With PBE, we obtain for Mg5ZnO6 (P-4m2, #115) a conventional cell volume of 179.0 Å³ and a number of formula units Z of 1.
With r2SCAN, we obtain for MgAl2SiN4 (Cmc21, #36) a unit cell volume (Z = 4) of 335.4 Å³.
Calculations on GeWO5 (Pmc21, #26) with PET-OMat-S (machine-learned potential) yield a volume of the unit cell of 178.3 Å³, a number of atoms in the cell of 14 and a volume per atom of 12.73 Å³.
With TM, we obtain for trimanganese silicide (Pm-3m, #221) a conventional cell volume of 44.70 Å³ and a number of formula units Z of 1.
With vdW-DF-cx, we obtain for ottemannite ditin trisulfide a unit-cell volume (Z = 4) of 458.8 Å³.
With PBEsol, we obtain for KTlAu2I4 (I222) a unit-cell volume (16 atoms) of 584.6 Å³.
With WC, we obtain for Zn2SeS (P-4m2, #115) a unit cell volume of 85.38 Å³ and a number of atoms in the cell of 4.
With r2SCAN+D3(BJ)-ATM, we obtain for hcp argon a unit cell volume of 74.67 Å³ and a number of atoms in the cell of 2.